| Crystal | Space group | Case | Method | Result |
|---|---|---|---|---|
| La8Cu2Zn | No. 12 | - | DFT-r2SCAN | L* 86; CIELAB a* (+ red, − green) -1; b* coordinate in CIELAB colour space 2; chroma C* 3 |
| YB12 | No. 225 | T/K = 300 | DFT-r2SCAN | cutoff frequency for 50% of the phonon heat transport 143 cm-1; cutoff frequency for 90% of the phonon heat transport 462 cm-1 |